First-principles data

crystal; space group; method; result
Pt2O2F3; C2/c; r2SCAN meta-GGA; "average partial charge on platinum by Bader partitioning 1.66 e; average partial charge on oxygen by Bader partitioning -0.79 e; average partial charge on fluorine by Bader partitioning -0.58 e"
YSbO4; P-1; HSE06 hybrid DFT; calculated band-gap energy 4.35 eV